Simulation summary

Q: What does HSE give for cubic Rb2SF6 (Fm-3m, No. 225)?
A: The calculated smallest direct band-gap energy Eg,dir is 5.20 eV and the calculated band gap with SOC is 5.09 eV.

Q: What does r²SCAN give for orthorhombic Ti3Zn2Al2 (Immm, No. 71)?
A: The cell volume per atom is 15.8 Å^3/atom.

Q: What does r2SCAN with HSE06 band edges give for the N vacancy (V_N) in monoclinic SrMgP3O2N5 (P21/c, No. 14) (4e Wyckoff site, (x, y, z) = (0.32, 0.02, 0.7)) (remark: further charges may be stable)?
A: The emission FWHM at room temperature for hole capture in charge state 0 is 0.78 eV.

Task: estimate the HSE06 + spin-orbit coupling result for n-type conduction in tetragonal Cd4BeS5 (I-4, No. 82).
Answer: Seebeck coefficient α for a doping density of 1e+18/cm³ at room temperature -290 μV K⁻¹, Seebeck coefficient α for a doping density of 1e+19/cm³ at room temperature -118 μV K⁻¹ and Seebeck coefficient α for a doping density of 1e+20/cm³ at room temperature -31 μV K⁻¹

Q: What does LDA give for rhombohedral AgF3 (R-3c, No. 167) (remark: doubtful: it relaxed to a cell whose proportions differ from the given one's by over 8%)?
A: The highest phonon frequency at q = 0 for the cell used in the calculation is 531.2 cm-1.

Q: What does r²SCAN give for rhombohedral Cr2PdC (R3m, No. 160)?
A: The C11 is 249 GPa, the C12 is 97.7 GPa, the C13 is 107 GPa, the C33 is 278 GPa, the C44 is 43.4 GPa and the C14 is -0.8 GPa.

Q: What does r2SCAN0 give for trigonal BiTeF (P3m1, No. 156) (+1.6% strain applied along the [11-20] axis)?
A: The calculated Eg^dir is 2.414 eV.

Q: What does HSE give for the Y self-interstitial (Y_i) in orthorhombic Y2S3 (Pnma, No. 62) (remark: further charges may be stable)?
A: The (+2/+3) triple donor level above the valence band is 1.25 eV, the (+2/+3) triple donor level below the conduction band is 0.20 eV, the (+1/+2) double donor level above the valence band is 1.37 eV, the (+1/+2) double donor level below the conduction band is 0.09 eV, the (0/+1) donor level above the valence band is 1.43 eV and the (0/+1) donor level below the conduction band is 0.02 eV.

Task: estimate the r2SCAN with HSE06 band edges result for a N-for-O substitution (N_O) in triclinic Ti2O(PO4)2 (P-1, No. 2) (Wyckoff site 2i, x = 0.1, y = 0.24, z = 0.21).
Answer: unpaired-spin count for q = +1 2, unpaired-spin count for q = 0 1 and unpaired-spin count for q = -1 0.00

Task: estimate the r²SCAN result for trigonal Y4C (P-3m1, No. 164).
Answer: ε″ (interband, 0.5 eV) 26, ε″ (interband, 0.75 eV) 22, ε″ (interband, 1 eV) 14, ε″ (interband, 1.25 eV) 13, ε″ (interband, 1.5 eV) 13 and ε″ (interband, 2 eV) 15

Q: What does r²SCAN give for monoclinic Ba2BiCmO6 (P21/c, No. 14)?
A: The main component Vzz of the EFG tensor at Ba is -6.21 ×10²¹ V/m², the ηQ(Ba) is 0.28, the abs(CQ) for Ba is 35.4 MHz, the highest NQR transition frequency for Ba is 17.9 MHz, the main component Vzz of the EFG tensor at Bi is -1.25 ×10²¹ V/m² and the ηQ(Bi) is 0.97.

Q: What does r2SCAN+rVV10 give for CdCON2H4Cl2 (P-1)?
A: The dNN(N–H) is 1.01 Å, the dNN(C–O) is 1.27 Å, the dNN(Cd–O) is 2.24 Å and the dNN(H–Cl) is 2.36 Å.

Q: What does r²SCAN give for orthorhombic Ni2In2Ga (Immm, No. 71)?
A: The plasma frequency is 6.28 eV, the RMS Fermi velocity is 7.78 ×10⁵ m/s, the ρλ is 10.8 ×10⁻¹⁶ Ω m², the ωp,min is 5.31 eV, the maximum plasma frequency is 7.50 eV and the resistivity–mean free path product along the best axis is 8.13 ×10⁻¹⁶ Ω m².

Task: estimate the r²SCAN result for hexagonal LaIr4Zn (P-6m2, No. 187).
Answer: unscreened Drude plasma frequency ħω_p 3.40 eV, lowest principal unscreened plasma frequency 2.71 eV, lowest plasmon energy 14.24 eV, plasmonic figure of merit −ε′/ε″ at 633 nm 0.22, total solar absorptance of an opaque surface 37 % and visible light transmission (VLT) through a 10 nm film 20 %

Task: estimate the r²SCAN result for the (011) surface of ScFe2Si2 (Pbcm) (ending in Sc over Si).
Answer: specific surface energy 1.89 J m⁻²

Q: What does r²SCAN give for orthorhombic ordered LiGe0.5Si0.5Se2 (Pmn21, No. 31)?
A: The calculated smallest direct band-gap energy Eg,dir is 1.96 eV.

Q: What does GGA-PBEsol give for a neutral Cu-on-Ni antisite (Cu_Ni) in trigonal NiCuIn3 (P3m1, No. 156) (vs. pure elements, 30 atoms/cell)?
A: The defect formation energy is 0.71 eV.

Task: estimate the GGA-PBEsol result for AuCdZn2 (Cmcm).
Answer: heat of formation -0.12 eV atom⁻¹

Task: estimate the r2SCAN+rVV10 result for tetragonal K2NaNbSe4 (I-42m, No. 121).
Answer: E_hull 17 meV/atom, E_coh 3.81 eV atom⁻¹ and D_calc 3.65 g/cm3

Q: What does r²SCAN give for orthorhombic ZnInAlO4 (Cmcm, No. 63)?
A: The static dielectric constant ε0 is 11.6.

Q: What does HSE give for orthorhombic CsAgCl2?
A: The optical dielectric constant is 3.08, the refractive index (RI) is 1.75, the Δn is 0.022, the optical reflectivity at photon energies below Eg is 0.075 and the high-frequency polarizability α∞ is 11.3 Å³ per formula unit.

Task: estimate the rVV10 result for trigonal ordered NaGaS1.5Se0.5 (P3m1, No. 156) (under 3 GPa).
Answer: electronic density of states near the Fermi level (within about 0.2 eV) 0.511 states/eV per atom

Task: estimate the r²SCAN result for Zr4Zn2O (C2/m).
Answer: C11 197 GPa, C12 105 GPa, C13 86.2 GPa, C22 214 GPa, C23 85.0 GPa and C33 216 GPa

Task: estimate the r²SCAN result for tetragonal La2Zr2O5Se2 (I4/mmm, No. 139).
Answer: basal-plane hole effective mass 0.47 m_e

Task: estimate the r²SCAN result for hexagonal Ta2V2AuC3 (P63/mmc, No. 194).
Answer: main component Vzz of the EFG tensor at V 1.25 ×10²¹ V/m² and ηQ(V) 0.20

Q: What does r²SCAN give for HfTaNbC3 (Imm2)?
A: The D_calc is 11.69 g/cm3, the ΔE vs. competing phases is 10 meV/atom, the E_coh is 8.09 eV atom⁻¹ and the N(EF) is 0.28 per eV per atom.

Q: What does r2SCAN+U give for monoclinic MnO(SeO4) (C2/c, No. 15)?
A: The bulk/shear modulus ratio is 1.67, the P-wave velocity VP is 5.94 km s⁻¹, the shear-wave speed cs is 3.43 km s⁻¹, the mean sound velocity vm is 3.81 km s⁻¹, the θ_Debye is 495 K and the minimum lattice thermal conductivity κ_min is 1.4 W/(m K).

Q: What does HSE06 + spin-orbit coupling give for rhombohedral CdSe (R3m, No. 160)?
A: The intrinsic σ/τ along the a axis at 900 K is 0.00066 ×10¹⁸ per Ω m s and the undoped electrical conductivity over relaxation time along the c axis at 900 K is 0.00069 ×10¹⁸ per Ω m s.

Q: What does r2SCAN+U give for triclinic NiV2O6?
A: The 1D u_rms(Ni) at 298 K is 0.071 Å, the 1D u_rms(V) at 298 K is 0.066 Å and the 1D u_rms(O) at 298 K is 0.084 Å.

Task: estimate the r2SCAN+rVV10 result for P63/mmc Pt2B(0001) on R-3c Al2O3(01-12) (remark: this method failed a lab check: work of separation).
Answer: interface separation energy 1.46 J m⁻²

Task: estimate the PET-OMAD-S (machine-learned potential) result for monoclinic W2Mo2NbCrC6 (Cm, No. 8) (under biaxial strain of -3.6% in the (001) plane).
Answer: strain-induced change in total energy 63.34 meV/atom and direction-averaged in-plane stress σip (positive for tension) -29.55 GPa

Task: estimate the HSE result for orthorhombic Ca2SnO4 (Pmc21, No. 26).
Answer: lattice thermal conductivity along the most conductive direction at room temperature from the Boltzmann transport equation with HSE06 7.24 W/(m K)